SrCaPd (P21/m, No. 11) / r2SCAN+rVV10 / E_hull 22 meV/atom / energy of cohesion 3.33 eV/atom / electronic DOS g(E_F) 0.49 per eV per atom / unenhanced Sommerfeld coefficient γ 3.48 mJ/(mol K²) / mass density 3.83 g/cm³
Sn5GeSe6 (C2/m, No. 12) / r2SCAN+rVV10 / E_hull 56 meV/atom / energy of cohesion 3.52 eV/atom / electronic DOS g(E_F) 0.002 per eV per atom / unenhanced Sommerfeld coefficient γ 0.05 mJ/(mol K²) / mass density 6.06 g/cm³ / formation energy with SOC -0.374 eV/atom